crystal	symmetry	method	unit cell volume (Z = 1) [Å³]
Zn3V2O8	P-1, #2	DFT (r2SCAN)	159.9